crystal; symmetry; theory; 4d orbital population per Y atom (occupied states); normalized first moment of the occupied Y 4d projected density of states about EF [eV]; 5d orbital population per Ir atom (occupied states); normalized first moment of the occupied Ir 5d projected density of states about EF [eV]; 2p orbital population per C atom (occupied states); normalized first moment of the occupied C 2p projected density of states about EF [eV]
C2 Ir1 Y1; Amm2, No. 38; DFT (r2SCAN); 1.9; -3.83; 7.7; -3.29; 3.2; -5.62